Simulation summary

formula	symmetry	system	theory	result
Rh5Ta	Cmmm, no. 65	-	DFT-r2SCAN	C11 420 GPa; C12 211 GPa; C13 206 GPa; C22 423 GPa; C23 196 GPa; C33 421 GPa
InS	R-3m, no. 166	300 K	r2SCAN+rVV10	lattice thermal conductivity along the a axis within a single 100 nm grain 8.2 W/(m·K); single-grain lattice thermal conductivity κ_l (b axis, 100 nm grain) 8.2 W/(m·K); grain-interior phonon thermal conductivity parallel to c at 100 nm grain size 0.97 W/(m·K)
C32H34N4O6	P-1, no. 2	-	r2SCAN+rVV10	m_e* 2.00 m_e
Mo2WTe6	P3m1, no. 156	-	r2SCAN+SOC	r2SCAN band gap with spin-orbit coupling 0.68 eV
AuPd3Sr2As4	P-4m2, no. 115	-	DFT-r2SCAN	perceptual lightness L* 74; redness (a*) 4; color parameter b* 18; CIELAB chroma C* 19
Ti3O3N2	Cm, no. 8	Mn incorporated on the Ti sublattice, Wyck. 2a, frac. coords. 0.73 0 0.89	DFT-HSE06	triple donor level (3+/2+) above E_v 0.11 eV; triple donor level (3+/2+) below E_c 2.86 eV; double donor level (2+/+) above E_v 0.44 eV; double donor level (2+/+) below E_c 2.54 eV; donor level (+/0) above E_v 0.94 eV; donor level (+/0) below E_c 2.04 eV
Li2MgBr4	Cmmm	Mg vacancy	r2SCAN with HSE06 band edges	zero-phonon line (ZPL) for electron capture at q = -1 3.70 eV; reorganization energy for electron capture by the q = -1 defect 1.64 eV; average phonon energy for electron capture in charge state -1 23 meV; lower-bound estimate of the Huang–Rhys parameter S for electron trapping in charge state -1 70.7; classical electron capture barrier ΔE_b (initial charge -1) 0.65 eV; emission peak energy for radiative electron capture in charge state -1 2.06 eV
CdMnS2	P-4m2, no. 115	with the lattice vectors of MnCoS2	rev-vdW-DF2	density of states within about 0.2 eV of the Fermi energy 0.765 states/eV per atom; average Fermi velocity 2.429 10⁵ m/s; spin polarisation near the Fermi level -19.32 %; maximum atom-resolved spin moment 3.543 Bohr magnetons
AuZr2Hf	P4mm, no. 99	-	DFT-r2SCAN	E_form -0.31 eV per atom
Hg2LiBSe4	I-4, no. 82	biaxial ε_∥ = +3%, (001) plane	DFT-r2SCAN	energy difference ΔE with respect to the unstrained lattice 7.808 meV per atom; mean biaxial stress (tension positive) 1.731 GPa
ZnSnSeTe	-	atomically thin sheet	HISS	theoretical largest eigenvalue gap in the neighborhood of the Fermi level 2.119 eV; theoretical energy gap between occupied and unoccupied states 2.119 eV
Y2Co3Ga5	Ibam	-	DFT-r2SCAN	E_form -0.46 eV per atom